First-principles data

(NO2)Zr6(SO4)5F15 (P1, #1) by r²SCAN → density 2.71 g/cm³, energy above competing phases 84 meV/atom, cohesive energy 5.20 eV/atom
Na7As (P4/mmm, #123) by r²SCAN → density 1.65 g/cm³, energy above competing phases 106 meV/atom, cohesive energy 1.47 eV/atom, states at Fermi level 0.26 per eV per atom
Y2Pd2In (P4/mbm, #127) by PBEsol → density 7.877 g/cm³, mean distance to the nearest neighbour 2.840 Å, lattice constant a 7.670 Å, lattice constant c 3.622 Å, mean distance from the Y site to its 6 nearest neighbours 2.909 Å
Ba3CrO5 (P4/ncc, #130) by r2SCAN+U → density 5.77 g/cm³, energy above competing phases -10 meV/atom
Li4La3Au4 (Immm) by r²SCAN → density 8.31 g/cm³, energy above competing phases 7 meV/atom, cohesive energy 3.53 eV/atom, states at Fermi level 0.60 per eV per atom
ZrMo2N4 (Pca21), no spin by r²SCAN → density 7.06 g/cm³, cohesive energy 6.22 eV/atom
Co2IrB (Cmcm) by r²SCAN → density 12.97 g/cm³, energy above competing phases 26 meV/atom, cohesive energy 5.82 eV/atom, states at Fermi level 0.63 per eV per atom
Ba2SmMgN3 (P-1, #2) by r²SCAN → density 5.63 g/cm³, energy above competing phases 115 meV/atom
CuBe2B (Pnma) by r²SCAN → density 4.62 g/cm³, energy above competing phases 132 meV/atom, cohesive energy 4.42 eV/atom, states at Fermi level 0.10 per eV per atom
Sc3In3(NO3)2F16 (P-1, #2) by r²SCAN → density 3.42 g/cm³, energy above competing phases -1 meV/atom, cohesive energy 4.72 eV/atom
Ni2BO4 (Pnma, #62) by r2SCAN+U → density 5.21 g/cm³, energy above competing phases -12 meV/atom
In2O3–SnO2–Ga2O3 glass (45.7 mol% In2O3, 42.5 mol% SnO2, 11.8 mol% Ga2O3) by r2SCAN+rVV10 (remark: a learned potential made the glass) → density 6.629 g/cm³, Young's modulus 116.966 GPa, mean coordination of the cations 5.617, mean bond length 2.101 Å, formation energy -1.808 eV/atom
MoGa32Sn7Sb16Te8 (P-42m, #111) by r2SCAN+rVV10 → density 5.50 g/cm³, energy above competing phases 90 meV/atom, cohesive energy 3.13 eV/atom, states at Fermi level 0.00 per eV per atom
amorphous Sb32Si13Te55 by r2SCAN+rVV10 (remark: a learned potential made the glass) → density 5.29 g/cm³
glassy Zr40Co30Cu18Ni12 (at.%) by r²SCAN (remark: a learned potential made the glass) → density 7.800 g/cm³, mean coordination 12.16, mean bond length 2.804 Å, formation energy -0.127 eV/atom
chalcopyrite cadmium tin arsenide by r2SCAN+rVV10 → density 5.65 g/cm³, energy above competing phases -52 meV/atom, cohesive energy 2.90 eV/atom [observed: density = 5.72 g/cm³ (chalcopyrite)]
NiMnAl2O6 (R3, #146) by r2SCAN+U → density 4.87 g/cm³, energy above competing phases 53 meV/atom
PbBi2MgO8 (P-1, #2) by r²SCAN → density 8.14 g/cm³, cohesive energy 3.91 eV/atom
IrGeAs (Pmn21) by r²SCAN → density 11.03 g/cm³, energy above competing phases 6 meV/atom, cohesive energy 5.03 eV/atom
Pt3Ge (I4/mcm) by r²SCAN → density 17.88 g/cm³, energy above competing phases 13 meV/atom, cohesive energy 5.54 eV/atom, states at Fermi level 0.17 per eV per atom
V2WCr (Fm-3m) by r²SCAN → density 10.25 g/cm³, energy above competing phases 65 meV/atom, cohesive energy 5.18 eV/atom, states at Fermi level 0.70 per eV per atom
SiO1.24N0.51 glass by r2SCAN+rVV10 (remark: a learned potential made the glass; the cells have voids) → density 2.42 g/cm³
Zr2CN (Fd-3m, #227) by r²SCAN → density 6.88 g/cm³, energy above competing phases 8 meV/atom, cohesive energy 7.47 eV/atom, states at Fermi level 0.25 per eV per atom
Au2RuO5 (P2_1/c, #14) by r²SCAN → density 9.80 g/cm³, energy above competing phases 56 meV/atom, cohesive energy 3.90 eV/atom, states at Fermi level 0.12 per eV per atom